First-principles data

CrWMn₂O₈ (C2/m, monoclinic), superlattice period 2 + 2 | r2SCAN | average nearest-neighbor distance around Cr (CN = 4): 1.669 Å | average nearest-neighbor distance around W (CN = 4): 1.780 Å